- Cu2MnSnTe2Se2 (C2), at 300 K: r²SCAN+rVV10 median free path ℓ of the phonons that carry heat 98 nm, median v_g of heat-carrying phonons 1.9 km/s, κ-weighted median phonon relaxation time 45 ps
- V12NiSn3 (Pmmm): DFT-r2SCAN electric field gradient V_zz at Ni -0.95 ×10²¹ V/m², Ni-site field-gradient asymmetry parameter 0.75, Ni quadrupolar coupling constant C_Q (absolute value) 3.71 MHz, highest Ni NQR frequency 2.02 MHz